Calculated properties

Task: estimate the r2SCAN result for YInAl2O6 (space group R32).
Answer: cell volume (hexagonal axes, 30 atoms) 301.9 Å³

Task: estimate the r2SCAN+rVV10 result for Sr4SeBr6 (space group P42/nmc).
Answer: cell volume 761.0 Å³ and number of formula units Z 2

Task: estimate the PBEsol result for MnRu2CoGe2 (space group P3m1).
Answer: cell volume (Z = 1) 76.62 Å³

Task: estimate the HSE06 result for Ti2Sn (space group P63/mmc).
Answer: cell volume (Z = 2) 107.6 Å³

Task: estimate the r2SCAN+U result for NiGeO2 (space group P21).
Answer: cell volume 238.2 Å³ and number of atoms in the cell 16

Q: What does r2SCAN give for Ti2CrMo (space group P4/mmm)?
A: The cell volume is 62.01 Å³ and the number of formula units Z is 1.

Task: estimate the r2SCAN result for LaBiO2Te (space group I4mm).
Answer: cell volume 213.3 Å³, number of formula units Z 2 and volume per atom 21.33 Å³

Q: What does r2SCAN+U give for Mn3Ti3O8 (space group P43212)?
A: The cell volume (56 atoms) is 650.2 Å³ and the volume per atom is 11.61 Å³.